Calculated properties

YRu2GeC in Cmcm by r²SCAN -> shear modulus 72.0 GPa, E-modulus 191 GPa, Poisson's ratio ν 0.32, mass density 8.02 g/cm3, hydrostatic bulk modulus 180 GPa, elastic anisotropy index Aᵁ 0.29
AuBr2 in P-1 by r2SCAN+rVV10 shifted to the HSE06 gap -> calculated onset energy in excess of the band gap Eg 0.32 eV, direct absorption onset at α = 10 μm⁻¹ 1.49 eV, coefficient of direct absorption for 589 nm light 32 per μm, photovoltaic efficiency limit of a 0.5 μm film from direct optical transitions 23.5 %